Computed values

PET-OMat-S (machine-learned potential) run on hexagonal Zr6GaAl intermetallic in P-6m2, hexagonal finished: unit cell volume = 167.8 Å³, number of formula units Z = 1
GGA-PBE run on orthorhombic lithium barium silicide Li2BaSi in Pmmn, orthorhombic finished: volume of the conventional unit cell (8 atoms) = 197.4 Å³
PBE+D3(BJ) run on monoclinic hafnium(IV) chloride in P2/c, monoclinic finished: cell volume (10 atoms) = 272.8 Å³
HSE06 run on Ag3AsS4 in Pmn21 finished: unit cell volume (Z = 2) = 368.8 Å³, volume per atom = 23.05 Å³
r²SCAN+rVV10 run on Ca3Bi4 in Cmcm finished: unit cell volume (28 atoms) = 892.9 Å³
r²SCAN run on orthorhombic barium aluminum germanide BaAl2Ge2 in Pnma, orthorhombic finished: cell volume V = 482.2 Å³, number of atoms in the cell = 20
GGA-PBEsol run on alpha-quartz silicon(IV) oxide in P3121, trigonal finished: unit-cell volume (9 atoms) = 116.1 Å³
r²SCAN+rVV10 run on orthorhombic Sr3GeH2 in Cmcm, orthorhombic finished: volume of the unit cell (Z = 4) = 601.5 Å³
r²SCAN+rVV10 run on InSI in Pmmn finished: volume of the unit cell = 184.6 Å³, number of formula units Z = 2
LDA run on monoclinic Bi2In2Te3S3 in Pm, monoclinic finished: unit cell volume = 273.8 Å³, number of formula units Z = 1
HSE06 run on triclinic lead hafnium zirconium oxide Pb2HfZrO6 in P1, triclinic finished: unit cell volume = 144.6 Å³, number of formula units Z = 1, volume per atom = 14.46 Å³
r²SCAN run on LaAg4In in Cmmm finished: conventional cell volume (12 atoms) = 263.2 Å³
HSE06 run on LiYO2 in P4/nmm finished: unit cell volume (Z = 2) = 98.27 Å³, volume per atom = 12.28 Å³
r²SCAN+U, at 300 K with vibrations run on gadolinium ferrite perovskite finished: cell volume V = 233.4 Å³, number of atoms in the cell = 20
HSE06 run on cubic scandium antimonide Sc3Sb in Pm-3n, cubic finished: unit cell volume (Z = 2) = 184.3 Å³, volume per atom = 23.04 Å³
optB88-vdW run on SnPt3S8 in C2/m finished: cell volume = 480.8 Å³, number of formula units Z = 2
GGA-PBEsol run on tetragonal FePtPdNi5 intermetallic in P4/mmm, tetragonal finished: cell volume V = 93.73 Å³, number of atoms in the cell = 8
rev-vdW-DF2 run on SnI4 in P-43m finished: unit cell volume = 223.7 Å³, number of atoms in the cell = 5, volume per atom = 44.74 Å³
LDA run on cubic LiMgHgBi intermetallic in F-43m, cubic finished: conventional cell volume (Z = 4) = 342.1 Å³, volume per atom = 21.38 Å³
r²SCAN run on Sc2Si2O7 in P-1 finished: cell volume V = 481.4 Å³, number of atoms in the cell = 44
r²SCAN run on Mg3CdPb2 in P-4m2 finished: unit-cell volume = 161.2 Å³, number of formula units Z = 1
r²SCAN+SOC run on rhombohedral CdZnSSe in R3m, rhombohedral finished: unit cell volume (hexagonal axes) = 575.3 Å³, number of formula units Z = 6
r²SCAN run on orthorhombic molybdenum rhenium aluminum boride MoRe3Al2B4 in Amm2, orthorhombic finished: unit-cell volume (20 atoms) = 213.2 Å³
GGA-PBEsol run on orthorhombic Sc3BAl2N6 in Amm2, orthorhombic finished: volume of the conventional unit cell = 264.6 Å³, number of atoms in the cell = 24